[rVV10] triclinic C13H12N2O2 [#2]: cell volume (58 atoms) = 528.8 Å³
[r²SCAN] orthorhombic Os2YSiC [#63]: volume of the unit cell (Z = 4) = 303.0 Å³, volume per atom = 15.15 Å³